First-principles data

Sn2OF5 in C2/m, oxygen-site bromine (BrO), 1 in 4; DFT-r2SCAN (remark: doubtful: a label or description may not fit the structure that was computed); ⟨d⟩ from the doped site to its 3 NNs: 2.620 Å